r2SCAN with HSE06 band edges gives Vac_{O} in MgBaO2 [Cmcm] (Wyckoff position 4a (0, 0, 0)) (remark: further charges may be stable) a FWHM at 300 K of the luminescence from hole capture by a centre of charge +1 of 0.60 eV.
r2SCAN with HSE06 band edges predicts that Ta_{Al} in TaAlO4 [C2/m] has a FWHM at 300 K of the luminescence from hole capture by a centre of charge +1 of 0.61 eV.
r2SCAN with HSE06 band edges predicts that N_{O} in ZnSr2O3 [Pnma] (direct coordinates 0.02 0.25 0.4, Wyckoff symbol 4c) has a FWHM at 300 K of the luminescence from hole capture by a centre of charge -1 of 0.52 eV.
r2SCAN with HSE06 band edges predicts that Mo_{Mg} in majindeite (Mo3Mg2O8) (on the 2b lattice site, (x, y, z) = (1/3, 2/3, 0.44)) (remark: further charges may be stable) has a luminescence band width at 300 K for capture of an electron by the defect with charge +2 of 0.36 eV.